Simulation summary

r2SCAN+D3(BJ) predicts that C4H20Cl6Ir2O6 (P-1) has a unit cell volume of 416.3 Å³ and a number of formula units Z of 1.
DFT-PBEsol predicts that Li2PtH4 (P4/mmm) has a volume of the conventional unit cell of 63.42 Å³ and a number of formula units Z of 1.
non-SCC DFTB (tight binding) predicts that low cristobalite (silicon(IV) oxide) has a unit cell volume of 162.2 Å³ and a number of formula units Z of 4.
DFT (LDA) predicts that CdHgS2 (P3m1) has a cell volume of 96.87 Å³, a number of formula units Z of 1 and a volume per atom of 24.22 Å³.
MACE-MPA-0 (machine-learned potential) gives Sc3In2N5 (Immm) a volume of the unit cell (20 atoms) of 240.8 Å³.
AM05+SOC gives TeSe3 (R-3c) a unit cell volume (hexagonal axes, Z = 6) of 569.9 Å³.
PET-OMat-S (machine-learned potential) gives FeCoPdNi (Pmmm) a conventional cell volume of 49.20 Å³ and a number of formula units Z of 1.
r2SCAN+rVV10 gives Na5I4Br (I4/mmm) a volume of the conventional unit cell of 628.0 Å³, a number of formula units Z of 2 and a volume per atom of 31.40 Å³.
r2SCAN+rVV10 predicts that Ca2Sc2O5 (Pnma) has a unit cell volume (36 atoms) of 484.6 Å³.
DFT-PBEsol predicts that WHf4C5 (R-3m) has a unit cell volume (hexagonal axes, Z = 3) of 352.2 Å³.
DFT-HSE06 gives Hg3ZnSTe3 (R3m) a cell volume (hexagonal axes) of 747.4 Å³ and a number of formula units Z of 3.
SevenNet-l3i5 (machine-learned potential) predicts that LuTlSSe (P-6m2) has a cell volume V (Z = 2) of 216.0 Å³.
DFT-PBE gives Cu2WO4 (I41/amd) a unit cell volume of 453.3 Å³, a number of formula units Z of 4 and a volume per atom of 16.19 Å³.
DFT-PBEsol gives GaSH (P-6m2) a volume of the unit cell of 35.49 Å³, a number of formula units Z of 1 and a volume per atom of 11.83 Å³.
DFT-PBEsol gives MnGa2 (I4/mmm) a volume of the conventional unit cell (Z = 2) of 78.99 Å³.
DFT-HSE06 gives HoPaO4 (I41/amd) a cell volume (Z = 4) of 302.4 Å³.
DFT-PBEsol gives Cd4S3Se (I4/mmm) a unit cell volume of 325.1 Å³ and a number of formula units Z of 2.
DFT-PBEsol gives In4PNSb2 (Amm2) a cell volume V of 425.1 Å³, a number of atoms in the cell of 16 and a volume per atom of 26.57 Å³.
DFT-PBEsol gives SrAu2BiF8 (P-1) a volume of the conventional unit cell of 192.9 Å³ and a number of atoms in the cell of 12.
EAM (force field) gives Mg4PdAu3Al2 (C2) (remark: doubtful: it relaxed to a cell whose proportions differ from the given one's by over 8%) a conventional cell volume (20 atoms) of 401.6 Å³ and a volume per atom of 20.08 Å³.
BEEF-vdW predicts that dititanium nitride (P-3m1) has a conventional cell volume (3 atoms) of 37.39 Å³ and a volume per atom of 12.46 Å³.
HSEsol predicts that Cs2ThCl6 (Fm-3m) has a cell volume V of 1241 Å³ and a number of atoms in the cell of 36.
r2SCAN+U predicts that Sr2TiMoO6 (I4/m) has a cell volume V of 247.6 Å³ and a number of atoms in the cell of 20.
DFT-r2SCAN gives Fe7AlB6 (Pmma) a unit cell volume of 245.0 Å³ and a number of atoms in the cell of 28.